When VSn2O6 [C2/m] is calculated with MACE-MPA-0 (machine-learned potential), the unit cell volume (Z = 2) is 222.2 Å³ and the volume per atom is 12.35 Å³.
When K3Au3As2 [R-3m] is calculated with r2SCAN+rVV10, the volume of the conventional unit cell (hexagonal axes, 24 atoms) is 642.0 Å³.
We ran GGA-PBEsol on La4Mn3NiSi4 [Pmm2] and found that its unit cell volume is 233.5 Å³, its number of formula units Z is 1 and its volume per atom is 19.46 Å³.
We ran MS2 on fcc platinum and found that its unit cell volume (4 atoms) is 59.75 Å³.
We ran r2SCAN+U on Sr3YFe2O9 [P-3m1] and found that its unit-cell volume is 189.1 Å³ and its number of atoms in the cell is 15.
We ran vdW-DF-C09 on CdHgSb4S8 [C2/m] and found that its unit-cell volume (28 atoms) is 659.3 Å³.
When MoNbRu2 [I4/mmm] is calculated with r²SCAN, the unit-cell volume (Z = 2) is 122.2 Å³ and the volume per atom is 15.27 Å³.
When CoU2O6 [C2/c] is calculated with r2SCAN+U, the volume of the unit cell is 459.7 Å³ and the number of atoms in the cell is 36.
We ran MACE-MPA-0 (machine-learned potential) on In4PN3 [P-43m] and found that its unit-cell volume is 144.1 Å³, its number of atoms in the cell is 8 and its volume per atom is 18.01 Å³.
We ran r2SCAN+U on MgFeOF3 [Cc] and found that its unit-cell volume is 265.4 Å³, its number of atoms in the cell is 24 and its volume per atom is 11.06 Å³.
We ran r²SCAN on PbCd4Se5 [Imm2] and found that its volume of the conventional unit cell is 616.3 Å³ and its number of atoms in the cell is 20.
We ran PBE+D3 on C15 cerium dialuminide and found that its cell volume V is 483.1 Å³ and its number of atoms in the cell is 24.
When CsCu3O2 [P21/m] is calculated with r2SCAN+rVV10, the volume of the conventional unit cell is 252.6 Å³ and the number of atoms in the cell is 12.
When Pb2HgSn3Se6 [C2/m] is calculated with GGA-PBEsol, the cell volume V is 637.8 Å³, the number of atoms in the cell is 24 and the volume per atom is 26.57 Å³.
We ran MACE-MPA-0 (machine-learned potential) on PbRu2NbO6 [P4/mmm] and found that its volume of the unit cell (Z = 1) is 121.2 Å³ and its volume per atom is 12.12 Å³.
When GeZnSSe [P-6m2] is calculated with rev-vdW-DF2, the unit cell volume is 213.3 Å³ and the number of atoms in the cell is 8.
When V3Re5 [P4/mmm] is calculated with r2SCAN+rVV10+SOC, the volume of the conventional unit cell is 111.6 Å³ and the number of formula units Z is 1.
We ran PET-MAD-S 1.6 (machine-learned potential) on PbCd3SeS3 [Cm] and found that its unit-cell volume (Z = 2) is 429.8 Å³.
We ran r²SCAN on Ca3TiOS4 [P1] and found that its conventional cell volume (72 atoms) is 1490 Å³.
When In8As3Sb5 [R3m] is calculated with GGA-PBEsol, the unit cell volume (hexagonal axes) is 1546 Å³ and the number of formula units Z is 3.
When LiIr [P-6m2] is calculated with r²SCAN, the unit cell volume is 26.58 Å³ and the number of atoms in the cell is 2.
When Sr2Ru4Ge2AsP [Amm2] is calculated with HSE, the unit cell volume is 372.5 Å³ and the number of atoms in the cell is 20.
We ran rSCAN on Co3Pt2Ni3 [P-4m2] (remark: doubtful) and found that its volume of the conventional unit cell (Z = 1) is 95.99 Å³.
When magnesium tellurite [P21/c] is calculated with GGA-PBE, the volume of the conventional unit cell (Z = 4) is 301.6 Å³ and the volume per atom is 15.08 Å³.